DFT results

HSE gives Mg6TiS8 (Fm-3m) an energy of formation of -1.53 eV per atom. r²SCAN predicts that GeNb2O6 (Cc) (at a temperature of 600 K) has a frequency below which heat is carried (50%) of 58 cm-1 and a frequency below which heat is carried (90%) of 261 cm-1. r²SCAN+rVV10 gives C4H4N8 (P21/c) an electron mass (at 2° from [10−1]) of 0.85 m_e, an electron mass (at 16° from [101]) of 3.7 m_e and an electron mass (along b) of 8.3 m_e. r²SCAN predicts that CsHg (P-1) has a computed band gap of 0.00 eV. r²SCAN predicts that SrZrSi3O9 (P-6c2) (at a temperature of 300 K) has a median free path (heat carriers) of 21 nm, a median speed (heat carriers) of 3.1 km/s and a median lifetime (heat carriers) of 7.0 ps. HSE gives PtSnS (P213) a computed least direct gap of 1.48 eV, a computed band gap with spin-orbit coupling of 1.11 eV and a computed least direct gap with spin-orbit coupling of 1.43 eV. r²SCAN predicts that SrMgAl2Sn (Imm2) has a states at Fermi level with spin-orbit coupling of 0.28 per eV per atom. GGA-PBEsol predicts that Ni5Pd3 (P4/mmm) has a plasma energy (carriers by spin, majority) of 4.7 eV, a states at Fermi level (carriers by spin, majority) of 0.20 per eV per atom, an electron phonon coupling lambda (carriers by spin, majority) of 0.10, a transport electron phonon coupling (carriers by spin, majority) of 0.091, a plasma energy (carriers by spin, minority) of 3.7 eV and a states at Fermi level (carriers by spin, minority) of 1.49 per eV per atom. r²SCAN+U predicts that Cr3Ti3Nb2O16 (P1) has an elastic constant (C24) of 3.6 GPa, an elastic constant (C25) of -5.3 GPa, an elastic constant (C26) of -12.1 GPa, an elastic constant (C34) of 5.7 GPa, an elastic constant (C35) of 0.0 GPa and an elastic constant (C36) of -2.0 GPa. r²SCAN+rVV10 gives BaSrGaGeN (P21/m) (at a temperature of 600 K) a frequency below which heat is carried (50%) of 44 cm-1 and a frequency below which heat is carried (90%) of 96 cm-1. HSE predicts that BaAg2TiS4 (I222) has an electronic permittivity of 6.25, a refractive index of 2.50, a birefringence of 0.044, a reflectance below the gap of 0.184 and an electronic polarisability of 29.4 Å³ per formula unit. r²SCAN+rVV10 predicts that the MgO(100)/TiO2(100) [P42/mnm] interface has a work of separation of 0.927 J/m², a shortest distance across of 1.98 Å and an interface dipole of -2.56 eV.